GW (G0W0 from r²SCAN) predicts that rhodochrosite (manganese carbonate) (R-3c, No. 167) has a calculated band gap of 6.3 eV.

r²SCAN, corrected for spin-orbit coupling gives rock salt potassium iodide an energy of formation of -1.7 eV per atom. When it is measured, the formation enthalpy is -327.9 kJ/mol (298 K).

DFT-r2SCAN gives SrRuAl4 (Pmma) a permittivity at 633 nm (ε1) of 8.2 and a permittivity at 633 nm (ε2) of 17.

DFT-r2SCAN gives gadolinium dicarbide (I4/mmm, No. 139) a mean Bader charge (Gd) of 1.87 e and a mean Bader charge (C) of -0.93 e.

DFT-PBEsol predicts that a free-standing 2D crystal of Pt3NiO8 (R-3m, No. 166) (2 layers thick) has a surface electron affinity of 6.5 eV.

DFT-HSE06 predicts that Sc3AlAsS3 (Immm, No. 71) has a volume of 18 Å³ per atom.

DFT-r2SCAN predicts that Mg6ZnSn (Amm2, No. 38) has a mean Bader basin volume (Mg) of 10.1 Å³, a mean Bader basin volume (Zn) of 37.1 Å³ and a mean Bader basin volume (Sn) of 48.8 Å³.

r²SCAN+rVV10 gives hexagonal Pt2Si3(0001) covered by bcc Na(111) a shortest distance across of 2.93 Å and a contact potential of -1.75 eV.

DFT-r2SCAN predicts that PdVS2 (R3m, No. 160) has a volume of 16 Å³ per atom.

DFT-r2SCAN predicts that YNiSb (P63/mmc) has a plasma frequency of 2.79 eV, a rms Fermi velocity of 3.83 ×10⁵ m/s, a resistivity times mean free path of 27.5 ×10⁻¹⁶ Ω m², a lowest plasma frequency of 2.31 eV, a highest plasma frequency of 3.00 eV and a resistivity times mean free path along best axis of 26.3 ×10⁻¹⁶ Ω m².

r²SCAN+rVV10 shifted to the HSE06 gap gives C4H12N2O13Sr2 (P-1, No. 2) a refractive index at 589 nm (at 24° from a) of 1.54, a refractive index at 589 nm (nearly perpendicular to the ac plane) of 1.57 and a refractive index at 589 nm (at 26° from c) of 1.59.

DFT-PBEsol predicts that SnSi3Ge4 (P3m1, No. 156) (0.5 GPa) has a lowest optical phonon at the zone centre (negative if imaginary) of 43.58 cm⁻¹.

DFT-r2SCAN gives PuTc2Ge2C (P4/mmm, No. 123) a volume of 16 Å³ per atom.

DFT-HSE06 predicts that InSbSeS2 (P21/m, No. 11) has a calculated least direct gap of 1.91 eV, a calculated band gap with spin-orbit coupling of 1.71 eV and a calculated least direct gap with spin-orbit coupling of 1.86 eV.

r²SCAN+rVV10 with HSE06 band edges predicts that Ga on Ge's site in orthorhombic GeS (Pnma) (in the growth that favours it most) has a formation energy with Fermi level in mid gap of 0.94 eV.

HSE06+D3(BJ) predicts that ZrMoS4 (Cm, No. 8) has a density of states within about 0.2 eV of the Fermi level of 0.169 states/eV per atom.

DFT-r2SCAN gives Mg2Ir5BeB2 (P4/mbm, No. 127) a states at Fermi level with spin-orbit coupling of 0.39 per eV per atom and a cohesive energy with spin-orbit coupling of 5.69 eV/atom.

DFT-r2SCAN gives TaZnGa2 (P4/mmm, No. 123) a states at the Fermi level per eV per atom of its element (Ta 5d) of 0.88, a states at the Fermi level per eV per atom of its element (Zn 3d) of 0.018, a states at the Fermi level per eV per atom of its element (Ga 4s) of 0.078 and a states at the Fermi level per eV per atom of its element (Ga 4p) of 0.21.

DFT-HSE06 predicts that Rb2Sr(CO3)2 (R-3m, No. 166) has a calculated least direct gap of 5.95 eV and a calculated band gap with spin-orbit coupling of 5.95 eV.

DFT-r2SCAN gives CaPt3 (R-3m, No. 166) a states at Fermi level with spin-orbit coupling of 0.55 per eV per atom and a cohesive energy with spin-orbit coupling of 5.18 eV/atom.

DFT-r2SCAN predicts that Hf2Zn2Al (P4/mbm, No. 127) has an interband ε2 (0.5 eV) of 48, an interband ε2 (0.75 eV) of 23, an interband ε2 (1 eV) of 24, an interband ε2 (1.25 eV) of 31, an interband ε2 (1.5 eV) of 30 and an interband ε2 (2 eV) of 20.

HSE06 + spin-orbit coupling gives mobile holes (h⁺) in magnesium pyrosulfate (P-1, No. 2) (remark: The holes are so heavy that they may hop rather than move in bands, which the calculation assumes) a Seebeck coefficient at 600 K (doping 1e+18 per cm³) of 779 μV/K, a Seebeck coefficient at 600 K (doping 1e+19 per cm³) of 580 μV/K, a Seebeck coefficient at 600 K (doping 1e+20 per cm³) of 381 μV/K and a Seebeck coefficient at 600 K (doping 1e+21 per cm³) of 178 μV/K.

DFT-PBEsol predicts that MgZnHfO4 (Imma, No. 74) has a bulk modulus of 150 GPa.

r²SCAN+rVV10 predicts that SnS on PtS2 has a binding energy of 19.74 meV/Å², a spacing of 3.184 Å and an interface dipole of -0.403 eV.

DFT-r2SCAN gives Ta2Tc (I4/mmm, No. 139) a unscreened plasma energy of free electrons of 5.77 eV, a least unscreened plasma energy over polarisations of 4.41 eV, a lowest plasmon of 15.20 eV, a sunlight absorbed by an opaque piece of 42 %, a daylight through a 10 nm film of 14 % and a width of hyperbolic range of 0.00 eV.

DFT-r2SCAN predicts that Y3Cu2In (P4/mmm, No. 123) has a field gradient Vzz (Cu) of 0.91 ×10²¹ V/m², a field gradient's asymmetry (Cu) of 0.00, a quadrupole coupling size (Cu) of 4.82 MHz, a highest NQR line (Cu) of 2.41 MHz, a field gradient Vzz (In) of -8.07 ×10²¹ V/m² and a field gradient's asymmetry (In) of 0.00.

r²SCAN + spin-orbit coupling predicts that mobile holes (h⁺) in HoBi2O4Br (P4/mmm, No. 123) has a highest power factor over relaxation time (with a coefficient of at least 100 microvolt per K, 300 K) of 13 ×10¹⁰ W/(m K² s).

WC gives Al substituting for In in Mg2Rh3In (P4/mmm) (1 in 4) (remark: doubtful: it includes the strain energy of another functional's geometry) a substitution energy of -1.2 eV.

DFT-r2SCAN predicts that B19 NbPt has a Curie Weiss temperature of 88 K.

PET-OMat-S (machine-learned potential) gives Ir4Ni4Pd (I4/mmm) a shear modulus (Hill average) of 110.9 GPa, a Young's modulus (Hill average) of 288.8 GPa, an elastic constant C11 of 416.7 GPa, an elastic constant C12 of 131.3 GPa, an elastic constant C13 of 185.4 GPa and an elastic constant C33 of 351.1 GPa.

r²SCAN+DMFT at 600 K with a fixed double counting gives WReCo2B2 (Pmn21, No. 31) (double counting: fixed, bands: r2scan, kelvin: 600) a magnetic ions' share of the states at the poorer edge of the gap by DMFT, taken as 0 if there is no gap or a wide band sets it of 0.00 %.

DFT-r2SCAN gives NbPt7 (C2/m) a states at the Fermi level of 0.70 per eV per atom.